orthorhombic Zr3RhPt2ZnAl2 [Amm2, orthorhombic] by r²SCAN -> zz component of the Al electric-field-gradient tensor in its principal axis system -0.08 ×10²¹ V/m², abs(C_Q) for Al 0.292 MHz, highest Al NQR frequency 0.085 MHz
hexagonal BaMg3Zn [P6_3/mmc, hexagonal] by r²SCAN -> electron occupation of the 5p subshell per barium atom 6.0, occupied Ba 5p band centre relative to E_F -13.77 eV, electron occupation of the 3d subshell per zinc atom 10, occupied Zn 3d band centre relative to E_F -7.44 eV